DFT results

[DFT-HSE06] tetragonal PdGaRhO6 (P42nm): sizes of the largest moments within atomic spheres (Rh) = 0.87 μB, sizes of the largest moments within atomic spheres (O) = 0.14 μB
[DFT-HSE06] triclinic K2MoBrCl6 (P1): sizes of the largest moments within atomic spheres (Mo) = 1.29 μB, sizes of the largest moments within atomic spheres (Br) = 0.51 μB, sizes of the largest moments within atomic spheres (Cl) = 0.19 μB
[DFT-HSE06] Cs3FeO4 (Imm2): sizes of the largest moments within atomic spheres (Fe) = 2.31 μB, sizes of the largest moments within atomic spheres (O) = 0.14 μB
[DFT-HSE06] cubic K4PaU3O12 (Im-3m): sizes of the largest moments within atomic spheres (U) = 0.90 μB
[DFT-HSE06] monoclinic Li3MgRh2O6 (C2/m): sizes of the largest moments within atomic spheres (Rh) = 0.57 μB
[DFT-HSE06] orthorhombic BaEr2CoO5 (Immm) (remark: 4f moments left out): sizes of the largest moments within atomic spheres (Co) = 2.46 μB
[DFT-HSE06] tetragonal Ca2FeSbO6 (I4/m): sizes of the largest moments within atomic spheres (Fe) = 4.04 μB
[DFT-HSE06] triclinic Ba9Ca3La4Fe8O30 (P1): sizes of the largest moments within atomic spheres (Fe) = 3.90 μB, sizes of the largest moments within atomic spheres (O) = 0.21 μB
[DFT-HSE06] monoclinic Ba7Fe7F34 (C2/m): sizes of the largest moments within atomic spheres (Fe) = 4.10 μB, sizes of the largest moments within atomic spheres (F) = 0.10 μB
[DFT-HSE06] monoclinic FrCrF6 (C2/m): sizes of the largest moments within atomic spheres (Cr) = 0.85 μB
[DFT-HSE06] trigonal Sr3Nb2MoO9 (P-3m1): sizes of the largest moments within atomic spheres (Mo) = 1.42 μB, sizes of the largest moments within atomic spheres (Nb) = 0.13 μB
[DFT-HSE06] rhombohedral Mn2Ti3W(PO4)6 (R3): sizes of the largest moments within atomic spheres (Mn) = 4.39 μB, sizes of the largest moments within atomic spheres (W) = 1.41 μB, sizes of the largest moments within atomic spheres (Ti) = 0.70 μB
[DFT-HSE06] trigonal CsCrVCl6 (P312): sizes of the largest moments within atomic spheres (Cr) = 2.81 μB, sizes of the largest moments within atomic spheres (V) = 2.48 μB
[DFT-HSE06] MnSnBr4 (C2/m): sizes of the largest moments within atomic spheres (Mn) = 4.57 μB
[DFT-HSE06] CeAmZr2O7 (Imma): sizes of the largest moments within atomic spheres (Am) = 5.41 μB, sizes of the largest moments within atomic spheres (Ce) = 0.94 μB
[DFT-HSE06] triclinic FeCr2V3(PO4)6 (P1): sizes of the largest moments within atomic spheres (Fe) = 4.01 μB, sizes of the largest moments within atomic spheres (Cr) = 2.53 μB, sizes of the largest moments within atomic spheres (V) = 1.49 μB
[DFT-HSE06] tetragonal Li2MnF4 (P4322): sizes of the largest moments within atomic spheres (Mn) = 4.22 μB
[DFT-HSE06] orthorhombic LiTl2MnCl5 (Cmc21): sizes of the largest moments within atomic spheres (Mn) = 4.48 μB
[DFT-HSE06] triclinic AgFeV2O7 (P-1): sizes of the largest moments within atomic spheres (Fe) = 4.02 μB
[DFT-HSE06] rhombohedral Sr6YFe(BO3)6 (R-3): sizes of the largest moments within atomic spheres (Fe) = 4.09 μB
[DFT-HSE06] monoclinic Y2NiRhO6 (P21/c): sizes of the largest moments within atomic spheres (Ni) = 1.66 μB, sizes of the largest moments within atomic spheres (Rh) = 0.52 μB
[DFT-HSE06] ZnMnTi(PO4)3 (Cc): sizes of the largest moments within atomic spheres (Mn) = 3.28 μB
[DFT-HSE06] trigonal Ba8Nb7O24 (P3m1): sizes of the largest moments within atomic spheres (Nb) = 0.28 μB
[DFT-HSE06] monoclinic LiCrAs2O7 (C2): sizes of the largest moments within atomic spheres (Cr) = 2.44 μB